First-principles data

AgSn3SbTe5 (space group R3m, rhombohedral) by r2SCAN+rVV10 → density 6.71 g/cm³, cohesive energy 3.09 eV/atom
Mn5Ni8Ge3 (space group Pm-3m, cubic) by r2SCAN+rVV10 → density 8.31 g/cm³, energy above competing phases 41 meV/atom, cohesive energy 4.58 eV/atom, states at Fermi level 0.66 per eV per atom
Al2TeS2 (space group Cmc2_1, orthorhombic) by r2SCAN+rVV10 → density 3.23 g/cm³, cohesive energy 4.20 eV/atom
Ca2Pb7F18 (space group P4_2/mnm, tetragonal) by GGA-PBEsol → density 7.10 g/cm³